According to r²SCAN+U, NiAu2GeO4 (No. 10) (at 300 K) has a frequency below which heat is carried in 100 nm grains (50%) of 95 cm-1 and a frequency below which heat is carried in 100 nm grains (90%) of 265 cm-1.
At the r2SCAN level, AuGeP2 (No. 122) shows a reflectance (450 nm) of 32 %, a reflectance (550 nm) of 33 %, a reflectance (633 nm) of 34 % and a reflectance (650 nm) of 36 %.
At the r²SCAN+rVV10 level, Ca2BiSb (No. 160) shows an electrons per atom (filled shells, Bi 6s) of 1.8, a band centre from the Fermi level (filled shells, Bi 6s) of -10.69 eV, an electrons per atom (filled shells, Bi 6p) of 4.3, a band centre from the Fermi level (filled shells, Bi 6p) of -1.96 eV, an electrons per atom (filled shells, Sb 5s) of 1.8 and a band centre from the Fermi level (filled shells, Sb 5s) of -9.22 eV.
At the r²SCAN+rVV10 level, K4BeAs2 (R-3m) shows a gap slope with pressure of 155 meV/GPa, a theoretical gap slope with log volume of -2.84 eV, a theoretical least direct gap slope with log volume of -2.94 eV and a hydrostatic bulk modulus of 18.3 GPa.
According to r²SCAN+SOC, electrons in C6H4BrCu2N5 (No. 9) (remark: The undoped crystal's own electrons and holes change the coefficient by 10 μV/K or more up to 10¹⁸ per cm³ at 900 K, and the second set's often at heavier doping and lower temperature too. Those values hang on the gap, and on giving electrons and holes the same relaxation time. r2SCAN usually makes a gap too narrow; The electrons are so heavy that they may hop rather than move in bands, which the calculation assumes) has a Seebeck coefficient at 900 K (doping 1e+18 per cm³) of -611 μV/K, a Seebeck coefficient at 900 K (doping 1e+19 per cm³) of -585 μV/K, a Seebeck coefficient at 900 K (doping 1e+20 per cm³) of -389 μV/K and a Seebeck coefficient at 900 K (doping 1e+21 per cm³) of -185 μV/K.
At the r2SCAN level, CaPd2Al5 (Immm) shows a plasma frequency of 5.24 eV, a rms Fermi velocity of 8.11 ×10⁵ m/s, a resistivity times mean free path of 15.4 ×10⁻¹⁶ Ω m², a lowest plasma frequency of 4.84 eV, a highest plasma frequency of 5.73 eV and a resistivity times mean free path along best axis of 13.2 ×10⁻¹⁶ Ω m².
According to DD-RSH-CAM, a H interstitial defect in Ca2Bi2Se5 (No. 164) has a transition level above valence band (+1/-1) of 1.22 eV and a transition level below conduction band (+1/-1) of 0.30 eV.
According to r2SCAN, YIrZn11 (C2/m) has a wavelength (dip in reflectance) of 470 nm and a reflectance (dip in reflectance) of 53 %.
At the r2SCAN level, BaIr6In12 (No. 166) shows a reflectance (450 nm) of 46 %, a reflectance (550 nm) of 51 %, a reflectance (633 nm) of 53 % and a reflectance (650 nm) of 53 %.
At the r2SCAN level, W31Pd (Fm-3m) shows a net moment of 0.00 μB/atom.
At the r2SCAN level, Sm2ZrS5 (Pnma) (at 300 K) shows a frequency below which heat is carried (50%) of 46 cm-1 and a frequency below which heat is carried (90%) of 121 cm-1.
According to r2SCAN, CaMgAu2Al (No. 119) has a resistivity times mean free path, ρλ (along c) of 15.61 10⁻¹⁶ Ω m².
According to LDA, La3SnO (Pm-3m) (+1.6% biaxial strain in the (001) plane, other dimensions held) has a lowest optical phonon at the zone centre (negative if imaginary) of 87.72 cm⁻¹.
At the r²SCAN+rVV10 level, Li(XeF2)3(AsF6) (No. 4) shows a hole mass (along b) of 36 m_e and a hole mass (at 20° from the normal to the bc plane) of 37 m_e.
According to r2SCAN, RbCrS2 (R-3m) has a mean field temperature of 245 K and a Curie Weiss temperature of 243 K.
At the r²SCAN+rVV10 level, melt-quenched amorphous indium silicon zinc oxide (Si/(In+Si+Zn) = 0.3, Zn/(In+Si+Zn) = 0.2) (remark: a learned potential made the glass; this method failed its lab check; its conductivities tend to be low) shows a Allen-Feldman thermal conductivity (100 K) of 0.387 W/(m K), a Allen-Feldman thermal conductivity (150 K) of 0.493 W/(m K), a Allen-Feldman thermal conductivity (200 K) of 0.562 W/(m K), a Allen-Feldman thermal conductivity (250 K) of 0.609 W/(m K), a Allen-Feldman thermal conductivity (400 K) of 0.685 W/(m K) and a Allen-Feldman thermal conductivity (500 K) of 0.710 W/(m K).
At the r2SCAN level, RhIrGaAl (P4mm) shows a field gradient's asymmetry (Rh) of 0.00, a field gradient Vzz (Ga) of -0.82 ×10²¹ V/m², a field gradient's asymmetry (Ga) of 0.00, a quadrupole coupling size (Ga) of 3.38 MHz and a highest NQR line (Ga) of 1.69 MHz.
According to HSE06+SOC, GaP/GaAsP (P fraction 0.5625) on GaP(001) has an electron barrier from the first layer into the second of -0.010 eV, a hole barrier from the first layer into the second of -0.356 eV, a theoretical first layer's gap of 2.218 eV and a theoretical second layer's gap of 1.851 eV.
According to PBEsol+SOC, TiNbZn4 (F-43m) has a density of states within about 0.2 eV of the Fermi level of 1.126 states/eV per atom.
According to r²SCAN+rVV10, against HSE06's band edges, a Cu interstitial defect in InSiTe3 (No. 162) has a defect's donor level, below the conduction-band bottom of 0.25 eV and a defect's deepest level, from the nearer band edge of 0.25 eV.
At the PET-OMat-S (machine-learned potential) level, NbMoCu2Al4 (P-4m2) shows a lowest optical phonon at the zone centre (negative if imaginary) of 102.6 cm⁻¹.
According to HSE06+SOC, holes in Ca3Ga3SbSi2O14 (No. 150) (remark: The holes are so heavy that they may hop rather than move in bands, which the calculation assumes) has a Seebeck coefficient at 900 K (doping 1e+18 per cm³) of 876 μV/K, a Seebeck coefficient at 900 K (doping 1e+19 per cm³) of 677 μV/K, a Seebeck coefficient at 900 K (doping 1e+20 per cm³) of 479 μV/K and a Seebeck coefficient at 900 K (doping 1e+21 per cm³) of 280 μV/K.
According to r2SCAN, CaIr2In5 (No. 71) has a plasma frequency of 4.12 eV, a rms Fermi velocity of 5.97 ×10⁵ m/s, a resistivity times mean free path of 18.2 ×10⁻¹⁶ Ω m², a lowest plasma frequency of 3.73 eV, a highest plasma frequency of 4.71 eV and a resistivity times mean free path along best axis of 14.1 ×10⁻¹⁶ Ω m².
At the PBEsol level, Hf2CN4 (No. 164) (+1% uniaxial strain along [0001]) shows an energy relative to the unstrained cell of 0.958 meV/atom and a uniaxial stress, positive in tension of 2.700 GPa.
According to r2SCAN, YMnGe (No. 62) has a field gradient Vzz (Y) of -1.79 ×10²¹ V/m², a field gradient's asymmetry (Y) of 0.39, a field gradient Vzz (Mn) of -1.76 ×10²¹ V/m², a field gradient's asymmetry (Mn) of 0.84, a quadrupole coupling size (Mn) of 14.0 MHz and a highest NQR line (Mn) of 3.81 MHz.
At the r²SCAN+rVV10 level, Y5AuTe4 (I4/m) shows a reflectance (450 nm) of 26 %, a reflectance (550 nm) of 30 %, a reflectance (633 nm) of 36 % and a reflectance (650 nm) of 37 %.
According to r2SCAN, ScHfCoSi2 (No. 12) has a volume of 15.6 Å³/atom.
According to r2SCAN, Mg5Pd2ZnIn2 (P4/mbm) has a quadrupole coupling size (Zn) of 13.3 MHz, a highest NQR line (Zn) of 3.98 MHz, a field gradient Vzz (In) of -13.0 ×10²¹ V/m², a field gradient's asymmetry (In) of 0.05, a quadrupole coupling size (In) of 243 MHz and a highest NQR line (In) of 40.5 MHz.
According to HSE06, Cs2PdF3Cl (No. 38) has a theoretical band gap of 3.96 eV.
At the PBEsol level, a substitutional Sb impurity at the Te site in Hg2SeTe (No. 122) (1 in 8) shows a theoretical gap between filled and empty levels of 0.000 eV.
According to r²SCAN+rVV10 shifted to the HSE06 gap, KBeInF4 (P21/m) has a refractive index at long wavelengths of 2.03, an electronic permittivity of 4.11, a refractive index at 589 nm of 2.14, a birefringence at long wavelengths of 0.946, a birefringence at 589 nm of 1.336 and an onset of direct absorption at 1 per μm of 1.76 eV.
At the r²SCAN+U shifted to the HSE06 gap level, FeP3O9 (Cc) shows an onset of direct absorption at 1 per μm of 4.29 eV, a theoretical onset above band gap of 0.02 eV, an onset of direct absorption at 10 per μm of 4.39 eV, a direct absorption at 589 nm of 0.00 per μm and an efficiency of an ideal solar cell 0.5 μm thick by direct absorption of 0.0 %.